Computed values

cubic thallium tantalum selenide (Tl3TaSe4) [I-43m, no. 217] by DFT-PBEsol => volume of the conventional unit cell 476.6 Å³, number of atoms in the cell 16
Li2Mg2NiMnMo2O8 [C222] by r²SCAN+U => volume of the conventional unit cell 314.6 Å³, number of atoms in the cell 32